First-principles data

We ran r²SCAN+rVV10 with HSE06 band edges on a N atom occupying a S lattice site (N_S) in BaAu2SnS4 (C2221) (8c position, (x, y, z) = (0.22, 0.32, 0.01), growth chemical potentials minimizing the defect's E_form) (remark: further charges may be stable) and found that its energy of formation for net charge 0 with the electron chemical potential at the VBM is 3.93 eV and its energy of formation for net charge -1 with the electron chemical potential at the VBM is 4.18 eV.

When Fe3Cr2Si3O12 (Cc) is calculated with r²SCAN+U, the energy separation to the next valence band of the same spin is 0.00 eV and the energy spacing ΔE between the α- and β-spin valence-band tops is 0.22 eV.

When CaS2 (I4/mcm) (keeping the SrS2 lattice) is calculated with HSE06, the calculated Eg^dir is 2.991 eV.

When CoU2O6 (P321) is calculated with r²SCAN+U, the elastic shear modulus is 57.5 GPa, the E-modulus is 153 GPa, the Poisson's ratio (μ) is 0.33, the density is 8.65 g cm⁻³, the bulk modulus is 151 GPa and the AU is 0.63.

We ran r2SCAN on Mg5In2Sn (Immm) and found that its second-order elastic constant C11 is 81.1 GPa, its second-order elastic constant C12 is 32.2 GPa, its second-order elastic constant C13 is 31.0 GPa, its second-order elastic constant C22 is 75.4 GPa, its second-order elastic constant C23 is 32.2 GPa and its second-order elastic constant C33 is 81.3 GPa.

We ran r2SCAN on BaTa2O6 (P-31m) and found that its mean on-site force constant Φii of Ba is 74 N/m, its mean on-site force constant Φii of Ta is 516 N/m and its mean on-site force constant Φii of O is 230 N/m.

We ran DD-RSH-CAM on MgSe (F-43m) (keeping the MgPo lattice) and found that its calculated energy gap is 2.89 eV. In experiments on unstrained MgSe (zincblende, F-43m), the band gap is 4.0 eV.

We ran HSE06 on MgRh2Al (P4/mmm) and found that its E_form is -1.07 eV atom⁻¹.

When Si vacancy in β-Ca2SiO4 (P21/c) (in the growth that favours it most) is calculated with r²SCAN with HSE06 band edges (remark: further charges may be stable), the energy of formation for net charge +2 with the electron chemical potential at the VBM is 0.92 eV, the energy of formation for net charge +1 with the electron chemical potential at the VBM is 2.27 eV, the energy of formation for net charge 0 with the electron chemical potential at the VBM is 3.96 eV, the energy of formation for net charge -1 with the electron chemical potential at the VBM is 6.64 eV, the energy of formation for net charge -2 with the electron chemical potential at the VBM is 9.21 eV and the energy of formation for net charge -3 with the electron chemical potential at the VBM is 12.35 eV.

When La3In3Al (C2/m) is calculated with r2SCAN, the distance between the nearest indium and aluminum atoms is 2.80 angstrom, the minimum In–In interatomic distance is 2.92 angstrom and the distance between the nearest lanthanum and indium atoms is 3.35 angstrom.

When MgBi2 (P4/nmm) is calculated with r²SCAN+rVV10, the optical reflectivity R at 450 nm is 58 %, the optical reflectivity R at 550 nm is 61 %, the optical reflectivity R at 633 nm is 67 % and the optical reflectivity R at 650 nm is 68 %.

We ran r²SCAN+rVV10 with HSE06 band edges on a Zn atom occupying an In lattice site (Zn_In) in wurtzite InP (at the allowed chemical potentials that minimize its formation energy) and found that its energy of formation for net charge 0 with the electron chemical potential at the VBM is 0.93 eV and its energy of formation for net charge -1 with the electron chemical potential at the VBM is 0.99 eV.

We ran HSE06 on a learned potential's paths on Sr migration by the vacancy mechanism in SrCuO2 (Cmcm) (charge: 2, path: the easiest) and found that its E_mig is 1.33 eV.

When HgIn2TeS3 (P1) is calculated with r²SCAN+rVV10, the E_form is -0.53 eV atom⁻¹.

We ran r2SCAN on MgHf2Zn3 (P4/mmm) and found that its Hf NQCC (absolute value) is 590 MHz and its highest zero-field quadrupole resonance frequency of the Hf nuclei is 126 MHz.

We ran r2SCAN on Rh4PdPt5 (P4/mmm) and found that its CIE L* is 90, its colour parameter a* is 0.00, its CIELAB b* (+ yellow, − blue) is 3 and its metric chroma C*ab is 3.

We ran r2SCAN on TiTa2Nb5 (I4/mmm) (on the lattice of TiTa2W5) and found that its calculated energy gap is 0.00 eV.

When MgWO3(TeO3) (R3) is calculated with r²SCAN+rVV10, the number of 5d electrons per tungsten atom in filled states is 3.1, the tungsten 5d band centre (filled states only, valence band top at zero) is -4.06 eV, the number of 5s electrons per tellurium atom in filled states is 1.4, the tellurium 5s band centre (filled states only, valence band top at zero) is -7.66 eV, the number of 5p electrons per tellurium atom in filled states is 1.7 and the tellurium 5p band centre (filled states only, valence band top at zero) is -4.36 eV.

When WPtSe2Te2 (P-3m1) is calculated with r²SCAN+rVV10, the Poisson's ratio from the Hill-averaged bulk and shear moduli is 0.247.

When YbNiAl2 (Cmcm) is calculated with r2SCAN, the optical reflectivity R at 450 nm is 52 %, the optical reflectivity R at 550 nm is 50 %, the optical reflectivity R at 633 nm is 54 % and the optical reflectivity R at 650 nm is 55 %.

We ran PBEsol on Ba3Be3As2PH3 (R3) and found that its volume is 17.6 Å3/atom.

We ran r2SCAN on Rh5CuIn4 (P4/mmm) and found that its free-carrier plasma frequency is 3.75 eV, its rms Fermi velocity ⟨v_F²⟩^(1/2) is 4.55 ×10⁵ m/s, its interconnect figure of merit ρλ is 18.5 ×10⁻¹⁶ Ω m², its ħω_p,min is 2.87 eV, its maximum plasma energy ħω_p is 4.13 eV and its ρ × λ (best axis) is 15.3 ×10⁻¹⁶ Ω m².

When Hf5NiSb3 (P63/mcm) is calculated with r2SCAN, the elastic shear modulus is 68 GPa and the E-modulus is 173 GPa.

We ran r2SCAN on Ti8WBi2 (C2/m) and found that its N(EF) with SOC is 0.51 per eV per atom.

When Au2Al2Sn (P63/mmc) is calculated with r2SCAN, the compression modulus is 104 GPa.

We ran r²SCAN+rVV10 on C12H8N2O5 (C2/c) and found that its Vzz at the N nucleus is -2.47 ×10²¹ V/m², its N quadrupolar asymmetry parameter ηQ is 0.17, its N NQCC (absolute value) is 1.22 MHz and its highest zero-field quadrupole resonance frequency of the N nuclei is 0.965 MHz.

We ran r²SCAN+U+rVV10 on TlMnSnCl5 (C2/c) and found that its distance to the convex hull is 92 meV atom⁻¹, its density is 3.82 g cm⁻³ and its formation energy with SOC is -1.234 eV atom⁻¹.

We ran r2SCAN on MgRu6Si5 (Immm) and found that its compression modulus is 256 GPa.

We ran r²SCAN+DMFT at 600 K with a fixed double counting, paramagnetic on YCo2Ga3 (P6/mmm) (double counting: fixed, bands: r2scan, kelvin: 600) and found that its DMFT-calculated electronic gap of the paramagnet is 0.0 eV, its DMFT mass renormalization is 1.34, its Sommerfeld coefficient γ per formula unit from DMFT is 17.7 mJ/(mol K²), its largest screened local moment along one axis from paramagnetic DMFT is 0.23 Bohr magnetons and its maximum DMFT instantaneous local moment √⟨m_z²⟩ is 1.39 Bohr magnetons.

When Ag2MgSiSe4 (I-42m) is calculated with r2SCAN, the n (E ⊥ c) is 2.454 and the refractive index for light polarized along the c axis is 2.595.

We ran PBEsol on Ca4PbSeI2 (P2/m) and found that its near-Fermi-level density of states (DOS, window half-width ≈ 0.2 eV) is 0.205 states/eV per atom.

We ran r2SCAN on Pb2ZrTiO6 (P4mm) and found that its VB1–VB2 splitting is 0.58 eV.